DFT results

| Crystal | Space group | Case | Functional | Remark | Result |
|---|---|---|---|---|---|
| monoclinic TiS3 | No. 11 | Cu_Ti center, 1 in 8 | DFT-PBEsol | doubtful: it includes the strain energy of another functional's geometry | substitution energy 5.2 eV |
| Ca3LaHfTaO9 | P21/c | - | DFT-r2SCAN | - | K0 145 GPa |